Computed values

Crystal  Space group  Case  observed  Theory  Result
alpha-NbO(PO₄)  -  -  -  r2SCAN, harmonic  upper edge divided by lower edge of the lowest-frequency gap in the r2SCAN phonon spectrum (set to 1 without a gap) 1.12; r2SCAN ZPE 91.4 meV atom⁻¹; r²SCAN-calculated S_vib at 298 K 109.9 J/(mol K)
MnRu₅Ga₆  Immm, No. 71  -  -  r²SCAN  E_hull 11 meV atom⁻¹; cohesive energy per atom 4.69 eV/atom; total density of states (TDOS) at EF 0.27 per eV per atom; band-structure Sommerfeld coefficient γ_band 7.6 mJ/(mol K²); mass per unit volume 9.94 g/cm³
Hg₂WO₄  C2/c, No. 15  -  -  r2SCAN+rVV10  Cv(50 K) 49.0 J/(mol K); Cv(100 K) 81.9 J/(mol K); Cv(200 K) 119.7 J/(mol K); Cv(298 K) 139.3 J/(mol K); Cv(600 K) 163.1 J/(mol K); Cv(1000 K) 170.1 J/(mol K)
HfNb₂Sn  P4/mmm, No. 123  -  -  r²SCAN  E_hull 59 meV atom⁻¹; cohesive energy per atom 5.83 eV/atom; total density of states (TDOS) at EF 0.65 per eV per atom; band-structure Sommerfeld coefficient γ_band 6.08 mJ/(mol K²); mass per unit volume 10.26 g/cm³; energy of formation including the spin-orbit interaction -0.209 eV/atom
Cr₃FeCo₄  I4/mmm, No. 139  -3% biaxial strain in the (001) plane  -  PBEsol+DMFT  Sommerfeld coefficient γ 31.384 mJ/(mol K²)
MnPaO3  R-3c  -  -  r2SCAN+U  E_hull 218 meV atom⁻¹; total density of states (TDOS) at EF 0.06 per eV per atom; band-structure Sommerfeld coefficient γ_band 0.75 mJ/(mol K²); mass per unit volume 7.48 g/cm³; energy of formation including the spin-orbit interaction -2.994 eV/atom
Pd₃Bi alloyed with Au at 5 of 24 Pd positions  -  -  -  r²SCAN  reaction volume change ΔV/V0 (elements → compound) -13.7 %; enthalpy of formation from the elements -0.217 eV/atom; formation energy relative to competing phases 0.0094 eV/atom
Nb₃Ir  Pm-3n, No. 223  -  -  PET-OMAD-S (machine-learned potential)  linear CTE α_avg (300 K) 6.389 ×10⁻⁶ K⁻¹; heat-capacity-weighted average of the mode Grüneisen parameters at room temperature 1.661; isobaric heat capacity at room temperature 96.56 J/(mol K); standard entropy at 298.15 K 142.84 J/(mol K)
InAlSnO4  C2/m  -  -  PET-MAD, harmonic, at constant volume, on a structure that the potential relaxed and DFT didn't  constant-volume heat capacity CV at 298 K (MLIP, harmonic approximation) 132.3 J/(mol K)
Fe3Ni12Ga  P4/mmm  -  -  r²SCAN  E_hull 0.0 meV atom⁻¹; cohesive energy per atom 4.71 eV/atom; total density of states (TDOS) at EF 0.53 per eV per atom; band-structure Sommerfeld coefficient γ_band 19.8 mJ/(mol K²); mass per unit volume 8.96 g/cm³
alpha-Ti  P63/mmc  +3% shear strain between [11-20] and [1-100]  unstrained Ti (P63/mmc): Sommerfeld coefficient 3.34 mJ/(mol K²) (low-temperature calorimetry)  PBEsol+DMFT  Sommerfeld coefficient γ 2.855 mJ/(mol K²)
La₂ZnSn₂  C2/m, No. 12  -  -  r²SCAN  E_hull 55 meV atom⁻¹; cohesive energy per atom 3.95 eV/atom; total density of states (TDOS) at EF 0.19 per eV per atom; band-structure Sommerfeld coefficient γ_band 2.25 mJ/(mol K²); mass per unit volume 6.75 g/cm³; energy of formation including the spin-orbit interaction -0.777 eV/atom
BaSrO₂  R-3m, No. 166  -  -  r²SCAN  300 K volume 19.43 Å3/atom; mass density at room temperature 5.49 g/cm³; static bulk modulus 83 GPa; volumetric elastic modulus at 0 K 81 GPa; volumetric elastic modulus at room temperature 79 GPa; isobaric heat capacity at room temperature 94.0 J/(mol K)
Y₂ZnBi₄  P-4m2, No. 115  -  -  r2SCAN+rVV10  E_hull 69 meV atom⁻¹; cohesive energy per atom 3.53 eV/atom; total density of states (TDOS) at EF 0.26 per eV per atom; band-structure Sommerfeld coefficient γ_band 4.20 mJ/(mol K²); mass per unit volume 9.13 g/cm³; energy of formation including the spin-orbit interaction -0.570 eV/atom
Ba₂CoPtN  P4/mmm, No. 123  on the lattice of Ca2CoPtN  -  PBEsol+DMFT  Sommerfeld coefficient γ 39.525 mJ/(mol K²)
CsNdS₂  R-3m, No. 166  -  -  r2SCAN+rVV10  vibrational entropy at 50 K 24.0 J/(mol K); vibrational entropy at 100 K 60.8 J/(mol K); vibrational entropy at 200 K 116.8 J/(mol K); vibrational entropy at 298 K 153.6 J/(mol K); vibrational entropy at 600 K 221.6 J/(mol K); vibrational entropy at 1000 K 272.0 J/(mol K)